{"formula": "Ni5AlSi", "sg": "P4/mmm", "case": "(113) surface", "xc": "r2SCAN", "specific surface energy [J/m2]": 2.2}
{"formula": "La3Ta3N8", "sg": "No. 7", "case": "(100) face", "xc": "r2SCAN", "specific surface energy [J/m2]": 1.3}
{"formula": "Ta5Ru", "sg": "No. 65", "case": "(010) face, slab thickness = 13.7 Å", "xc": "PET-MAD-S 1.6 (machine-learned potential)", "specific surface energy [J/m2]": 2.9}
{"formula": "copper chromium disulfide", "sg": "No. 160", "case": "(11-20) face, slab thickness = 6.9 Å", "xc": "PBEsol", "specific surface energy [J/m2]": 0.8}
{"formula": "Sr8BiZr7O24", "sg": "No. 2", "case": "(11-1) face", "xc": "r2SCAN", "specific surface energy [J/m2]": 1.2}
{"formula": "anatase hafnium dioxide", "sg": "No. 141", "case": "(110) face, slab thickness = 7.0 Å", "xc": "r2SCAN", "specific surface energy [J/m2]": 2.0}
{"formula": "HfZrTi2P2", "sg": "No. 107", "case": "(114) face", "xc": "r2SCAN", "specific surface energy [J/m2]": 2.1}
{"formula": "Zn11Sn3Ge4Sb2Te10", "sg": "No. 119", "case": "(105) face", "xc": "r2SCAN+rVV10", "specific surface energy [J/m2]": 0.7}
{"formula": "Nb2Co3Ge", "sg": "No. 194", "case": "(11-21) face", "xc": "r2SCAN", "specific surface energy [J/m2]": 2.5}
{"formula": "Fe2CoPt4Cu", "sg": "No. 99", "case": "(102) face", "xc": "r2SCAN", "specific surface energy [J/m2]": 2.0}
{"formula": "ordered AlSb0.5As0.5", "sg": "No. 122", "case": "(110) face", "xc": "r2SCAN+rVV10", "specific surface energy [J/m2]": 0.8}
{"formula": "TlBiP2Se6", "sg": "No. 14", "case": "(110) face", "xc": "r2SCAN+rVV10", "specific surface energy [J/m2]": 0.3}